Computed values

According to r²SCAN with HSE06 band edges, the point defect V_{Ga} in defect chalcopyrite ZnGa2S4 (site 2b at 0 0 0.5) (remark: further charges may be stable) has an E(−2/−3) - E_VBM of 2.27 eV and an E_CBM - E(−2/−3) of 1.27 eV.

According to DD-RSH-CAM, the point defect Bi_{Ba} in BaBi2O4 [C2/m, #12] (remark: further charges may be stable) has an E(+3/+1) - E_VBM of 0.94 eV and an E_CBM - E(+3/+1) of 3.60 eV.